With PBEsol, fully quasi-harmonic, we obtain for AlGe3Si6 (Imm2) a fully quasi-harmonic average linear thermal expansivity at 300 K using the PBEsol functional of 2.5 10⁻⁶/K.

With SevenNet-0 (machine-learned potential), we obtain for cubic lanthanum dihydride (+3% equibiaxial strain in (001), other strain components zero) (remark: without LO-TO splitting) a highest phonon wavenumber at q = 0 (without LO–TO splitting) of 705 cm-1.